LaNiGa (C2/m, monoclinic) by r²SCAN → CIELAB lightness 77, a* value 2, CIE 1976 b* coordinate 1, CIELAB chroma C* 2